Calculated properties

| Formula | Symmetry | System | Functional | Effective energy of the polar optical phonons [meV] | Longitudinal elastic modulus (AMSET input) [GPa] |
|---|---|---|---|---|---|
| SrCu2O2 | I41/amd, No. 141 | temperature: 600, carriers: electrons, doping: 19 | r2SCAN+U | 32 | 124 |